First-principles data

When holes in cubic double perovskite Ba$_{2}$BiSbO$_{6}$ is calculated with HSE06 with spin–orbit coupling, the S (300 K, doping 1e+18 cm⁻³) is 598 μV/K, the S (300 K, doping 1e+19 cm⁻³) is 401 μV/K, the S (300 K, doping 1e+20 cm⁻³) is 213 μV/K and the S (300 K, doping 1e+21 cm⁻³) is 59 μV/K.

When free carriers (electrons) in trigonal LaInWO$_{6}$ (P-31c) is calculated with HSE06 with spin–orbit coupling, the S (300 K, doping 1e+18 cm⁻³) is -487 μV/K, the S (300 K, doping 1e+19 cm⁻³) is -292 μV/K, the S (300 K, doping 1e+20 cm⁻³) is -120 μV/K and the S (300 K, doping 1e+21 cm⁻³) is -50 μV/K.

When free carriers (electrons) in monoclinic Si(PO$_{4}$)(OH) (C2/c) is calculated with HSE06 with spin–orbit coupling, the S (300 K, doping 1e+18 cm⁻³) is -399 μV/K, the S (300 K, doping 1e+19 cm⁻³) is -209 μV/K and the S (300 K, doping 1e+20 cm⁻³) is -66 μV/K.

We ran HSE06 with spin–orbit coupling on free carriers (electrons) in trigonal MgPdF$_{6}$ (P-31c) and found that its S (300 K, doping 1e+18 cm⁻³) is -750 μV/K, its S (300 K, doping 1e+19 cm⁻³) is -552 μV/K, its S (300 K, doping 1e+20 cm⁻³) is -354 μV/K and its S (300 K, doping 1e+21 cm⁻³) is -165 μV/K.

When electrons in BaSr3Ge2 (Pmc21) is calculated with r2SCAN with spin–orbit coupling (remark: The undoped crystal's own electrons and holes change the coefficient by 10 μV/K or more up to 10¹⁸ per cm³ at 600 K and up to 10¹⁹ at 900 K, and the second set's often at heavier doping and lower temperature too. Those values hang on the gap, and on giving electrons and holes the same relaxation time. r2SCAN usually makes a gap too narrow. HSE06 gives these bands a gap of 0.54 eV), the S (300 K, doping 1e+18 cm⁻³) is -321 μV/K, the S (300 K, doping 1e+19 cm⁻³) is -145 μV/K and the S (300 K, doping 1e+20 cm⁻³) is -46 μV/K.

We ran r2SCAN with spin–orbit coupling on holes in NdZnPO (R-3m) and found that its S (300 K, doping 1e+18 cm⁻³) is 505 μV/K, its S (300 K, doping 1e+19 cm⁻³) is 313 μV/K, its S (300 K, doping 1e+20 cm⁻³) is 144 μV/K and its S (300 K, doping 1e+21 cm⁻³) is 23 μV/K.

When free carriers (electrons) in triclinic Ba$_{3}$Ge$_{2}$B$_{6}$O$_{16}$ (P-1) is calculated with r2SCAN with spin–orbit coupling, the S (300 K, doping 1e+18 cm⁻³) is -437 μV/K, the S (300 K, doping 1e+19 cm⁻³) is -244 μV/K, the S (300 K, doping 1e+20 cm⁻³) is -87 μV/K and the S (300 K, doping 1e+21 cm⁻³) is -18 μV/K.

When holes in orthorhombic arsenic (As) (Cmce) is calculated with HSE06 with spin–orbit coupling, the S (300 K, doping 1e+18 cm⁻³) is 371 μV/K, the S (300 K, doping 1e+19 cm⁻³) is 186 μV/K and the S (300 K, doping 1e+20 cm⁻³) is 58 μV/K.

When holes in pseudocubic Si$_{3}$P$_{4}$ (P-43m) is calculated with HSE06 with spin–orbit coupling, the S (300 K, doping 1e+18 cm⁻³) is 630 μV/K, the S (300 K, doping 1e+19 cm⁻³) is 433 μV/K, the S (300 K, doping 1e+20 cm⁻³) is 248 μV/K and the S (300 K, doping 1e+21 cm⁻³) is 85 μV/K.

We ran HSE06 with spin–orbit coupling on holes in cubic Mg$_{5}$Pd$_{10}$Si$_{16}$ (F-43m) and found that its S (300 K, doping 1e+18 cm⁻³) is -77 μV/K, its S (300 K, doping 1e+19 cm⁻³) is -77 μV/K, its S (300 K, doping 1e+20 cm⁻³) is -76 μV/K and its S (300 K, doping 1e+21 cm⁻³) is 50 μV/K.

When holes in trigonal Li$_{3}$SmBi$_{2}$ (P-3m1) is calculated with HSE, the S (300 K, doping 1e+18 cm⁻³) is 4 μV/K, the S (300 K, doping 1e+19 cm⁻³) is 52 μV/K and the S (300 K, doping 1e+20 cm⁻³) is 42 μV/K.

We ran HSE06 with spin–orbit coupling on holes in rhombohedral Bi$_{3}$InS$_{6}$ (R3m) and found that its S (300 K, doping 1e+18 cm⁻³) is 458 μV/K, its S (300 K, doping 1e+19 cm⁻³) is 263 μV/K, its S (300 K, doping 1e+20 cm⁻³) is 92 μV/K and its S (300 K, doping 1e+21 cm⁻³) is 64 μV/K.

When free carriers (electrons) in monoclinic Ba$_{2}$Ta$_{6}$O$_{15}$(TeO$_{3}$)$_{2}$ (C2/m) is calculated with r2SCAN with spin–orbit coupling, the S (300 K, doping 1e+18 cm⁻³) is -563 μV/K, the S (300 K, doping 1e+19 cm⁻³) is -368 μV/K, the S (300 K, doping 1e+20 cm⁻³) is -203 μV/K and the S (300 K, doping 1e+21 cm⁻³) is -89 μV/K.

We ran r2SCAN with spin–orbit coupling on free carriers (electrons) in orthorhombic Sr$_{2}$ZnZrS$_{5}$ (Cmc2$_{1}$) and found that its S (300 K, doping 1e+18 cm⁻³) is -514 μV/K, its S (300 K, doping 1e+19 cm⁻³) is -318 μV/K, its S (300 K, doping 1e+20 cm⁻³) is -134 μV/K and its S (300 K, doping 1e+21 cm⁻³) is -22 μV/K.

When free carriers (electrons) in monoclinic La$_{2}$O$_{2}$(O$_{2}$) (C2/m) is calculated with HSE06 with spin–orbit coupling, the S (300 K, doping 1e+18 cm⁻³) is -554 μV/K, the S (300 K, doping 1e+19 cm⁻³) is -357 μV/K, the S (300 K, doping 1e+20 cm⁻³) is -171 μV/K and the S (300 K, doping 1e+21 cm⁻³) is -61 μV/K.

We ran HSE06 with spin–orbit coupling on free carriers (electrons) in orthorhombic RbPaF$_{6}$ (Cmme) (remark: The electrons are so heavy that they may hop rather than move in bands, which the calculation assumes) and found that its S (300 K, doping 1e+18 cm⁻³) is -778 μV/K, its S (300 K, doping 1e+19 cm⁻³) is -580 μV/K, its S (300 K, doping 1e+20 cm⁻³) is -381 μV/K and its S (300 K, doping 1e+21 cm⁻³) is -177 μV/K.

When holes in monoclinic AgGaSeS (Cc) is calculated with r2SCAN with spin–orbit coupling, the S (300 K, doping 1e+18 cm⁻³) is 479 μV/K, the S (300 K, doping 1e+19 cm⁻³) is 290 μV/K, the S (300 K, doping 1e+20 cm⁻³) is 147 μV/K and the S (300 K, doping 1e+21 cm⁻³) is 78 μV/K.

We ran HSE06 with spin–orbit coupling on free carriers (electrons) in orthorhombic diindium trioxide (In$_{2}$O$_{3}$) (Pbcn) and found that its S (300 K, doping 1e+18 cm⁻³) is -286 μV/K, its S (300 K, doping 1e+19 cm⁻³) is -115 μV/K and its S (300 K, doping 1e+20 cm⁻³) is -29 μV/K.

We ran r2SCAN+U with spin–orbit coupling on free carriers (electrons) in rhombohedral Ca$_{4}$NiO$_{6}$ (R-3c) and found that its S (300 K, doping 1e+18 cm⁻³) is -702 μV/K, its S (300 K, doping 1e+19 cm⁻³) is -504 μV/K, its S (300 K, doping 1e+20 cm⁻³) is -309 μV/K and its S (300 K, doping 1e+21 cm⁻³) is -136 μV/K.

When free carriers (electrons) in antiperovskite Mg$_{3}$AsN (Pm-3m) is calculated with r2SCAN with spin–orbit coupling, the S (300 K, doping 1e+18 cm⁻³) is -488 μV/K, the S (300 K, doping 1e+19 cm⁻³) is -295 μV/K, the S (300 K, doping 1e+20 cm⁻³) is -130 μV/K and the S (300 K, doping 1e+21 cm⁻³) is -36 μV/K.

When free carriers (electrons) in hexagonal NaNbS$_{2}$ (P6$_{3}$/mmc) is calculated with r2SCAN with spin–orbit coupling (remark: The undoped crystal's own electrons and holes change the coefficient by 10 μV/K or more up to 10¹⁹ per cm³ at 900 K, and the second set's often at heavier doping and lower temperature too. Those values hang on the gap, and on giving electrons and holes the same relaxation time. r2SCAN usually makes a gap too narrow. HSE06 gives these bands a gap of 1.12 eV), the S (300 K, doping 1e+18 cm⁻³) is -592 μV/K, the S (300 K, doping 1e+19 cm⁻³) is -395 μV/K and the S (300 K, doping 1e+20 cm⁻³) is -209 μV/K.

We ran r2SCAN with spin–orbit coupling on holes in Te2O5 (P21) and found that its S (300 K, doping 1e+18 cm⁻³) is 691 μV/K, its S (300 K, doping 1e+19 cm⁻³) is 493 μV/K, its S (300 K, doping 1e+20 cm⁻³) is 296 μV/K and its S (300 K, doping 1e+21 cm⁻³) is 112 μV/K.

When holes in orthorhombic Y$_{2}$HfO$_{5}$ (Cmcm) is calculated with r2SCAN with spin–orbit coupling, the S (300 K, doping 1e+18 cm⁻³) is 656 μV/K, the S (300 K, doping 1e+19 cm⁻³) is 458 μV/K, the S (300 K, doping 1e+20 cm⁻³) is 265 μV/K and the S (300 K, doping 1e+21 cm⁻³) is 107 μV/K.

When electrons in K2PdC2 (P-3m1) is calculated with HSE06 with spin–orbit coupling, the S (300 K, doping 1e+18 cm⁻³) is -493 μV/K, the S (300 K, doping 1e+19 cm⁻³) is -297 μV/K, the S (300 K, doping 1e+20 cm⁻³) is -124 μV/K and the S (300 K, doping 1e+21 cm⁻³) is -33 μV/K.

When free carriers (electrons) in monoclinic PdV$_{2}$O$_{6}$ (C2/c) is calculated with r2SCAN with spin–orbit coupling (remark: The undoped crystal's own electrons and holes change the coefficient by 10 μV/K or more up to 10¹⁸ per cm³ at 600 K and up to 10¹⁹ at 900 K, and the second set's often at heavier doping and lower temperature too. Those values, of which some even have their sign reversed, hang on the gap, and on giving electrons and holes the same relaxation time. r2SCAN usually makes a gap too narrow. HSE06 gives these bands a gap of 1.99 eV), the S (300 K, doping 1e+18 cm⁻³) is -602 μV/K, the S (300 K, doping 1e+19 cm⁻³) is -405 μV/K, the S (300 K, doping 1e+20 cm⁻³) is -223 μV/K and the S (300 K, doping 1e+21 cm⁻³) is -97 μV/K.

We ran r2SCAN with spin–orbit coupling on free carriers (electrons) in monoclinic BaTiGeO$_{5}$ (C2/c) and found that its S (300 K, doping 1e+18 cm⁻³) is -591 μV/K, its S (300 K, doping 1e+19 cm⁻³) is -395 μV/K, its S (300 K, doping 1e+20 cm⁻³) is -219 μV/K and its S (300 K, doping 1e+21 cm⁻³) is -88 μV/K.

We ran HSE06 with spin–orbit coupling on free carriers (electrons) in tetragonal Zn$_{2}$OS (I-42d) and found that its S (300 K, doping 1e+18 cm⁻³) is -293 μV/K, its S (300 K, doping 1e+19 cm⁻³) is -120 μV/K and its S (300 K, doping 1e+20 cm⁻³) is -31 μV/K.

When free carriers (electrons) in tetragonal AgMg$_{2}$AlTe$_{4}$ (I-42m) is calculated with r2SCAN with spin–orbit coupling, the S (300 K, doping 1e+18 cm⁻³) is -275 μV/K, the S (300 K, doping 1e+19 cm⁻³) is -108 μV/K and the S (300 K, doping 1e+20 cm⁻³) is -55 μV/K.

When holes in trigonal YbCd$_{2}$Sb$_{2}$ (P-3m1) is calculated with r2SCAN with spin–orbit coupling (remark: The undoped crystal's own electrons and holes change the coefficient by 10 μV/K or more up to 10²¹ per cm³ at 300 K, up to 10²¹ at 600 K and up to 10²¹ at 900 K, and the second set's often at heavier doping and lower temperature too. Those values, of which some even have their sign reversed, hang on the overlap, and on giving electrons and holes the same relaxation time. r2SCAN can close a real gap), the S (300 K, doping 1e+18 cm⁻³) is -46 μV/K, the S (300 K, doping 1e+19 cm⁻³) is -46 μV/K, the S (300 K, doping 1e+20 cm⁻³) is -46 μV/K and the S (300 K, doping 1e+21 cm⁻³) is -52 μV/K.

We ran r2SCAN with spin–orbit coupling on free carriers (electrons) in trigonal Mg$_{2}$ZnO$_{3}$ (P-3m1) and found that its S (300 K, doping 1e+18 cm⁻³) is -355 μV/K, its S (300 K, doping 1e+19 cm⁻³) is -170 μV/K and its S (300 K, doping 1e+20 cm⁻³) is -48 μV/K.

When free carriers (electrons) in double perovskite NaCa$_{2}$IO$_{6}$ is calculated with HSE06 with spin–orbit coupling, the S (300 K, doping 1e+18 cm⁻³) is -440 μV/K, the S (300 K, doping 1e+19 cm⁻³) is -246 μV/K, the S (300 K, doping 1e+20 cm⁻³) is -89 μV/K and the S (300 K, doping 1e+21 cm⁻³) is -21 μV/K.

When holes in monoclinic PtGe$_{2}$Te$_{2}$Se$_{2}$ (C2/m) is calculated with r2SCAN with spin–orbit coupling (remark: The undoped crystal's own electrons and holes change the coefficient by 10 μV/K or more up to 10¹⁸ per cm³ at 300 K, up to 10¹⁹ at 600 K and up to 10²⁰ at 900 K, and the second set's often at heavier doping and lower temperature too. Those values, of which some even have their sign reversed, hang on the gap, and on giving electrons and holes the same relaxation time. r2SCAN usually makes a gap too narrow. HSE06 gives these bands a gap of 0.40 eV), the S (300 K, doping 1e+18 cm⁻³) is 209 μV/K, the S (300 K, doping 1e+19 cm⁻³) is 291 μV/K, the S (300 K, doping 1e+20 cm⁻³) is 134 μV/K and the S (300 K, doping 1e+21 cm⁻³) is 35 μV/K.